According to r²SCAN+rVV10, cubic LaPt2 (111) on top of orthorhombic Cu2GeTe3 (121) has an interface separation energy of 2.46 J/m^2, a shortest interatomic distance across the interface of 2.43 angstrom and a contact potential across the interface of -1.59 eV.